Computed values

CaSb2TiO6 [R3]; rev-vdW-DF2+U; volume of the unit cell (hexagonal axes): 440.9 Å³; number of formula units Z: 3
Hf4N3 [I4/mmm]; PET-MAD-S 1.6 (machine-learned potential); unit-cell volume (Z = 2): 185.0 Å³; volume per atom: 13.21 Å³
tetragonal La3BiSe3 [P4/nmm]; r2SCAN+rVV10; unit cell volume (Z = 2): 404.2 Å³
In2S3 [R-3c]; PET-MAD-S 1.6 (machine-learned potential); unit cell volume (hexagonal axes, Z = 6): 667.4 Å³
orthorhombic ordered In0.5Al0.5P0.75As0.25 [Pmm2]; PBE; unit cell volume (8 atoms): 192.9 Å³; volume per atom: 24.12 Å³
cubic YAgCuPb [F-43m]; WC; unit cell volume (16 atoms): 322.7 Å³
tetragonal Mg5ZnO6 [P4/mmm]; PET-MAD-S 1.6 (machine-learned potential); cell volume (12 atoms): 112.3 Å³; volume per atom: 9.356 Å³
tetragonal TaRu2Pt [I-4m2]; r²SCAN; unit cell volume (8 atoms): 118.5 Å³
Cs2NaTbF6 elpasolite; r²SCAN; unit cell volume: 740.4 Å³; number of atoms in the cell: 40
RhIr3Al4 [I4/mmm]; r²SCAN; cell volume (16 atoms): 213.8 Å³
Mg2C3 [Pnnm]; HSE06; volume of the unit cell (Z = 2): 125.2 Å³; volume per atom: 12.52 Å³
rhombohedral CdHg2Zn2S5 [R3m]; PBEsol; conventional cell volume (hexagonal axes): 679.7 Å³; number of formula units Z: 3
hexagonal BaAu2 [P6/mmm]; MACE-MPA-0 (machine-learned potential); conventional cell volume (3 atoms): 88.69 Å³
rhombohedral Ga3B2As5 [R3m]; SevenNet-l3i5 (machine-learned potential); volume of the unit cell (hexagonal axes): 580.9 Å³; number of atoms in the cell: 30
orthorhombic Ga4NAs3 [Amm2]; SevenNet-0 (machine-learned potential); cell volume: 336.1 Å³; number of atoms in the cell: 16
orthorhombic Pd2SiGe [Pmc21]; PBEsol; volume of the conventional unit cell: 121.5 Å³; number of formula units Z: 2